According to PBEsol, MgSbTe2Cl in C2/m has a cell volume of 594.1 Å³, a number of formula units Z of 4 and a volume per atom of 29.70 Å³.

According to PET-OMat-S+D3(BJ) (machine-learned potential), Br1 I1 O2 Sc2 in P4mm, No. 99 has a cell volume of 115.0 Å³, a number of formula units Z of 1 and a volume per atom of 19.16 Å³.

According to r2SCAN, As1 Ga2 Sb1 in Cm, No. 8 has a cell volume of 411.6 Å³ and a number of formula units Z of 4.

At the r2SCAN+rVV10 level, Ta4Mo3 in P6/mmm shows a cell volume of 121.1 Å³, a number of formula units Z of 1 and a volume per atom of 17.29 Å³.